formula	space group	functional	result
NbW	Cmmm	LDA	cell volume V 64.37 Å³; number of formula units Z 2; volume per atom 16.09 Å³
Co₂NiPd	P4/nmm	LDA	cell volume V (Z = 2) 89.39 Å³; volume per atom 11.17 Å³